betaI-CoLi$_2$SiO$_4$, at 600 kelvin
functional: r²SCAN+U
median mean free path of heat-carrying phonons: 31 nm
median velocity of the phonons responsible for heat conduction: 3.5 km/s
median τ$_{ph}$ (heat carriers): 8.0 ps

CuSr$_2$O$_2$F$_2$ in I4/mmm, at 300 kelvin
functional: DFT-r2SCAN
median mean free path of heat-carrying phonons: 20 nm
median velocity of the phonons responsible for heat conduction: 2.9 km/s
median τ$_{ph}$ (heat carriers): 6.8 ps

jeppeite (Ti$_6$K$_2$O$_{13}$), at 600 kelvin
functional: DFT-r2SCAN
median mean free path of heat-carrying phonons: 7.8 nm
median velocity of the phonons responsible for heat conduction: 3.4 km/s
median τ$_{ph}$ (heat carriers): 2.1 ps

InYBa$_2$O$_5$ in Cmc2$_1$, at 300 kelvin
functional: DFT-r2SCAN
median mean free path of heat-carrying phonons: 12 nm
median velocity of the phonons responsible for heat conduction: 2.1 km/s
median τ$_{ph}$ (heat carriers): 5.9 ps

GdLu7O12 in I212121, at 300 K
functional: DFT-r2SCAN
median mean free path of heat-carrying phonons: 140 nm
median velocity of the phonons responsible for heat conduction: 2.6 km/s
median τ$_{ph}$ (heat carriers): 50 ps

NiAlCrO4 in P4122, at 300 K
functional: r²SCAN+U
median mean free path of heat-carrying phonons: 270 nm
median velocity of the phonons responsible for heat conduction: 4.5 km/s
median τ$_{ph}$ (heat carriers): 45 ps

BaSi$_7$P$_{10}$ in P1, at 300 kelvin
functional: DFT-r2SCAN
median mean free path of heat-carrying phonons: 88 nm
median velocity of the phonons responsible for heat conduction: 3.2 km/s
median τ$_{ph}$ (heat carriers): 25 ps

monticellite (MgCaSiO$_4$), at 300 kelvin
functional: DFT-r2SCAN
median mean free path of heat-carrying phonons: 26 nm
median velocity of the phonons responsible for heat conduction: 4.0 km/s
median τ$_{ph}$ (heat carriers): 6.2 ps

TiZrN$_2$ in P4/mmm, at 600 kelvin
functional: DFT-r2SCAN
median mean free path of heat-carrying phonons: 31 nm
median velocity of the phonons responsible for heat conduction: 4.4 km/s
median τ$_{ph}$ (heat carriers): 7.0 ps

K2VAs2 in Ibam, at 300 K
functional: r²SCAN+rVV10
median mean free path of heat-carrying phonons: 14 nm
median velocity of the phonons responsible for heat conduction: 2.1 km/s
median τ$_{ph}$ (heat carriers): 5.8 ps

CdIn4As4Se in R3m, at 300 K
functional: r²SCAN+rVV10
median mean free path of heat-carrying phonons: 170 nm
median velocity of the phonons responsible for heat conduction: 2.0 km/s
median τ$_{ph}$ (heat carriers): 76 ps

GaAu$_2$NiO$_6$ in C2/c, at 300 kelvin
functional: r²SCAN+U
median mean free path of heat-carrying phonons: 76 nm
median velocity of the phonons responsible for heat conduction: 2.9 km/s
median τ$_{ph}$ (heat carriers): 22 ps

VY$_3$O$_6$ in R$\bar{3}$, at 300 kelvin
functional: r²SCAN+U
median mean free path of heat-carrying phonons: 24 nm
median velocity of the phonons responsible for heat conduction: 3.2 km/s
median τ$_{ph}$ (heat carriers): 6.7 ps

CaBaTe$_2$ in R$\bar{3}$m, at 300 kelvin
functional: r²SCAN+rVV10
median mean free path of heat-carrying phonons: 27 nm
median velocity of the phonons responsible for heat conduction: 1.7 km/s
median τ$_{ph}$ (heat carriers): 14 ps

MnSnF6 in R-3, at 300 K
functional: r²SCAN+U
median mean free path of heat-carrying phonons: 11 nm
median velocity of the phonons responsible for heat conduction: 2.5 km/s
median τ$_{ph}$ (heat carriers): 4.6 ps

FeAl6 in Cmcm, at 600 K
functional: DFT-r2SCAN
median mean free path of heat-carrying phonons: 3.8 nm
median velocity of the phonons responsible for heat conduction: 3.7 km/s
median τ$_{ph}$ (heat carriers): 0.99 ps

delta-Al$_3$Pd$_2$, at 600 kelvin
functional: DFT-r2SCAN
median mean free path of heat-carrying phonons: 35 nm
median velocity of the phonons responsible for heat conduction: 3.3 km/s
median τ$_{ph}$ (heat carriers): 9.7 ps

Ga$_2$BiS$_4$ in P4/nnc, at 600 kelvin
functional: DFT-r2SCAN
median mean free path of heat-carrying phonons: 27 nm
median velocity of the phonons responsible for heat conduction: 2.0 km/s
median τ$_{ph}$ (heat carriers): 14 ps

AlSr$_2$O$_3$F in P4/nmm, at 300 kelvin
functional: DFT-r2SCAN
median mean free path of heat-carrying phonons: 20 nm
median velocity of the phonons responsible for heat conduction: 3.2 km/s
median τ$_{ph}$ (heat carriers): 6.5 ps

Cr$_2$CaSe$_4$ in P2/m, at 600 kelvin
functional: DFT-r2SCAN
median mean free path of heat-carrying phonons: 11 nm
median velocity of the phonons responsible for heat conduction: 2.2 km/s
median τ$_{ph}$ (heat carriers): 5.2 ps

CuNbP$_2$O$_8$ in P2$_1$/m, at 300 kelvin
functional: DFT-r2SCAN
median mean free path of heat-carrying phonons: 27 nm
median velocity of the phonons responsible for heat conduction: 2.6 km/s
median τ$_{ph}$ (heat carriers): 9.5 ps

ZnMgLa$_2$S$_5$ in Cmc2$_1$, at 300 kelvin
functional: DFT-r2SCAN
median mean free path of heat-carrying phonons: 36 nm
median velocity of the phonons responsible for heat conduction: 2.7 km/s
median τ$_{ph}$ (heat carriers): 11 ps

BeZnTe$_2$ in P$\bar{4}$m2, at 600 kelvin
functional: r²SCAN+rVV10
median mean free path of heat-carrying phonons: 52 nm
median velocity of the phonons responsible for heat conduction: 2.1 km/s
median τ$_{ph}$ (heat carriers): 20 ps

Li$_3$AlB$_2$O$_6$ in P$\bar{1}$, at 600 kelvin
functional: DFT-r2SCAN
median mean free path of heat-carrying phonons: 13 nm
median velocity of the phonons responsible for heat conduction: 3.8 km/s
median τ$_{ph}$ (heat carriers): 2.5 ps

zincblende BP in F$\bar{4}$3m, at 600 kelvin
functional: DFT-r2SCAN
median mean free path of heat-carrying phonons: 220 nm
median velocity of the phonons responsible for heat conduction: 6.5 km/s
median τ$_{ph}$ (heat carriers): 33 ps

chalcopyrite BeSiAs2 in I-42d, at 300 K
functional: DFT-r2SCAN
median mean free path of heat-carrying phonons: 380 nm
median velocity of the phonons responsible for heat conduction: 3.2 km/s
median τ$_{ph}$ (heat carriers): 110 ps

rhombohedral double perovskite MnNiLa$_2$O$_6$, at 300 kelvin
functional: r²SCAN+U
median mean free path of heat-carrying phonons: 3.9 nm
median velocity of the phonons responsible for heat conduction: 2.5 km/s
median τ$_{ph}$ (heat carriers): 1.9 ps

Al$_3$GaN$_4$ in Cm, at 600 kelvin
functional: DFT-r2SCAN
median mean free path of heat-carrying phonons: 170 nm
median velocity of the phonons responsible for heat conduction: 5.1 km/s
median τ$_{ph}$ (heat carriers): 29 ps

RhFeCa$_3$O$_6$ in R$\bar{3}$c, at 300 kelvin
functional: r²SCAN+U
median mean free path of heat-carrying phonons: 15 nm
median velocity of the phonons responsible for heat conduction: 3.6 km/s
median τ$_{ph}$ (heat carriers): 3.5 ps

Zn$_2$MgAgSe$_4$ in I$\bar{4}$2m, at 300 kelvin
functional: r²SCAN+rVV10
median mean free path of heat-carrying phonons: 22 nm
median velocity of the phonons responsible for heat conduction: 1.7 km/s
median τ$_{ph}$ (heat carriers): 13 ps

hexagonal perovskite Ru$_2$MgBa$_3$O$_9$, at 300 kelvin
functional: DFT-r2SCAN
median mean free path of heat-carrying phonons: 28 nm
median velocity of the phonons responsible for heat conduction: 2.7 km/s
median τ$_{ph}$ (heat carriers): 11 ps

CaAuAs in P63/mmc, at 300 K
functional: DFT-r2SCAN
median mean free path of heat-carrying phonons: 16 nm
median velocity of the phonons responsible for heat conduction: 1.7 km/s
median τ$_{ph}$ (heat carriers): 9.2 ps